{"formula": "CaAg2In", "sg": "I4/mmm", "xc": "HSE06", "D(E) averaged from about 0.4 eV below to about 0.4 eV above E_F [states/eV per atom]": 0.357}
{"formula": "(010)-oriented HfAgF₅ surface", "sg": "Immm", "case": "top layer F, then AgHfF₃, from the bulk band edges", "xc": "r²SCAN", "surface ionization energy [eV]": 7.32}
{"formula": "AgCa", "sg": "Cmcm", "xc": "r²SCAN", "elastic stiffness C44 [GPa]": 21.3, "elastic stiffness C55 [GPa]": 22.0, "elastic stiffness C66 [GPa]": 15.5}
{"formula": "CuCoNa₂H₆", "sg": "P3̄m1", "xc": "r²SCAN", "average Bader charge of Na [e]": 0.86, "average Bader charge of Co [e]": 0.32, "average Bader charge of Cu [e]": 0.35, "average Bader charge of H [e]": -0.40}
{"formula": "Ga₂MgO₄", "sg": "Cm", "xc": "r²SCAN", "density of states effective mass for electrons [m₀]": 0.29, "N_c at room temperature [per cm³]": 4e+18, "energy of the next conduction band above the lowest one [eV]": 1.12, "m_h* [m₀]": 5.8, "density-of-states mass m_d* for holes [m₀]": 12, "effective density of states for holes at room temperature [per cm³]": 1e+21}
{"formula": "ScSeAt", "sg": "Pmmn", "xc": "r2SCAN+rVV10 shifted to the HSE06 gap", "refractive index n_a at 589 nm": 3.13, "refractive index n along [010] at λ = 589 nm": 3.00, "real part of the refractive index for E ∥ c at 589 nm": 2.80}
{"formula": "RuZr₂Sc", "sg": "P4mm", "xc": "r²SCAN", "plasma energy [eV]": 3.23, "v_F,rms [×10⁵ m/s]": 3.48, "ρ_0 × λ [×10⁻¹⁶ Ω m²]": 17.6, "plasma frequency along the direction where it is lowest [eV]": 2.46, "ω_p,max [eV]": 3.55, "figure of merit ρλ along the optimal transport axis [×10⁻¹⁶ Ω m²]": 14.8}
{"formula": "CoHo₂Ge₂", "sg": "C2/m", "xc": "r²SCAN", "V/N [Å^3/atom]": 19.3}
{"formula": "Hf6C5", "sg": "C2/m", "case": "(010) surface, ending in half a plane of Hf2C over Hf2C2", "xc": "r²SCAN", "E_surf [J/m2]": 2.66}
{"formula": "Th2Mo2O7", "sg": "Fd-3m", "xc": "r2SCAN+U", "B_0 [GPa]": 199}
{"formula": "NaBS₂", "sg": "R3̄c", "case": "Na-site Pb (Pb_Na), dopant: Pb, 8.33%", "xc": "r²SCAN", "cell spin magnetic moment [Bohr magnetons]": 1, "max. atomic spin moment m_s [Bohr magnetons]": 0.106}
{"formula": "Cu₂Hf", "sg": "P6/mmm", "case": "(0001) biaxial strain, ε = +1.5%", "xc": "r²SCAN", "length of lattice vector a [Å]": 4.288, "unit cell dimension c [Å]": 2.828, "calculated density [g/cm³]": 11.27, "mean NN distance [Å]": 2.593, "smallest first-neighbour distance of copper [Å]": 2.475, "maximum distance from Cu to its first-shell neighbors [Å]": 2.475}
{"formula": "NbVO4", "sg": "P21/c", "xc": "r2SCAN with spin–orbit coupling", "μ_orb of Nb (spins ∥ b) [Bohr magnetons]": -0.004, "μ_orb of V (spins ∥ b) [Bohr magnetons]": -0.028}
{"formula": "NbW", "sg": "Amm2", "case": "(010) surface, 11.2 Å film", "xc": "HSE06", "work function Φ [eV]": 3.72}
{"formula": "NbBaSbO₆", "sg": "P3̄1c", "case": "O-site N (N_O)", "xc": "DD-RSH-CAM", "E_c − ε(2+/3+) [eV]": 4.91, "ε(−/0) − E_v [eV]": 3.41, "E_c − ε(−/0) [eV]": 2.53}
{"formula": "Gd2(CN2)NI", "sg": "Cmmm", "xc": "r²SCAN", "distance between the nearest carbon and nitrogen atoms [Å]": 1.23, "distance between the nearest gadolinium and nitrogen atoms [Å]": 2.25, "distance between the nearest gadolinium and iodine atoms [Å]": 3.22}
{"formula": "InNi₂Zn", "sg": "P6₃/mmc", "xc": "r²SCAN", "V/N [Å^3/atom]": 14.1}
{"formula": "SrN", "sg": "C2/m", "xc": "SevenNet-0 (machine-learned potential)", "formation energy from the elements [eV atom⁻¹]": -0.56}
{"formula": "Ti3PtGa2", "sg": "P4/mmm", "case": "(001) surface, ending in Ga over Ti and Pt", "xc": "r²SCAN", "work function Φ [eV]": 4.03}
{"formula": "Ba2GaSe", "sg": "Cmcm", "case": "(001) surface, 9.1 Å film", "xc": "TASK", "D(E) averaged from about 0.2 eV below to about 0.2 eV above E_F [states/eV per atom]": 0.178}
{"formula": "orthorhombic Ru₅Si₃(010)/tetragonal Sr₂Nb₅O₉(001) junction", "xc": "r2SCAN+rVV10", "separation work [J/m2]": 1.89, "shortest film–substrate distance [Å]": 1.75, "work function difference (Ru₅Si₃ minus Sr₂Nb₅O₉) [eV]": 3.56}
{"formula": "HgMg3S2Se2", "sg": "Pmm2", "xc": "r²SCAN", "V/N [Å^3/atom]": 25.2}
{"formula": "(001)-oriented SnBe₂SiP₄ surface", "sg": "I4̄", "case": "top layer half a plane of BeSn, then 2 P, from the bulk band edges", "xc": "HSE06", "conduction band minimum below the vacuum level [eV]": 3.60}
{"formula": "LiRbSO₄", "sg": "P2₁/c", "xc": "r2SCAN shifted to the HSE06 gap", "long-wavelength refractive index": 1.52, "ε_inf": 2.31, "real part of the complex refractive index at 589 nm": 1.53, "optical birefringence (λ → ∞)": 0.006, "589 nm birefringence": 0.007, "Abbe value": 86}
{"formula": "Cu2O(SeO3)", "sg": "P21/c", "case": "at 300 K", "xc": "r²SCAN", "a-axis phonon thermal conductivity κ_ph [W/(m·K)]": 3.8, "phonon thermal conductivity along b [W/(m·K)]": 4.5, "lattice thermal conductivity κ_l in the c direction [W/(m·K)]": 3.2}
{"formula": "Ti₃ZrSb₂P₂", "sg": "P3m1", "xc": "PET-OMat-S (machine-learned potential)", "lowest zone-center optical phonon frequency (negative if imaginary) [cm-1]": 91.35}
{"formula": "NpPtRb₂O₆", "sg": "I4/mmm", "xc": "r²SCAN", "Rb-site V_zz [×10²¹ V/m²]": -0.41, "EFG asymmetry parameter η at the Rb site": 0.98, "modulus of the rubidium nuclear quadrupole coupling e²Qq/h [MHz]": 1.33, "max. NQR freq. (Rb) [MHz]": 0.767}
{"formula": "Mn2Ir5SnB2", "sg": "P4/mbm", "xc": "r²SCAN", "size of the spin moment per manganese atom with spin-orbit interaction included [Bohr magnetons]": 4.20}
{"formula": "ZrNiAl-type AlPdGd", "xc": "r²SCAN", "bandwidth of hyperbolic dispersion [eV]": 0.00, "average imaginary part of the interband relative permittivity (800–2500 nm)": 37}
{"formula": "Ca3Ge2P4", "sg": "P21/c", "xc": "HSE06", "calculated bandgap energy [eV]": 1.37}
{"formula": "Al₂GaN₃", "sg": "Cm", "xc": "r2SCAN+rVV10", "calculated density [g/cm³]": 4.29, "ΔE vs. competing phases [meV/atom]": 6, "E_coh per atom [eV atom⁻¹]": 5.50}
{"formula": "Be₄BO₄N", "sg": "R3m", "case": "Be-site Li (Li_Be)", "xc": "r2SCAN, against HSE06's band edges", "acceptor energy level E_A measured from the top of the valence band [eV]": 1.08, "trap depth of the deepest defect level, relative to the nearest band edge [eV]": 1.08}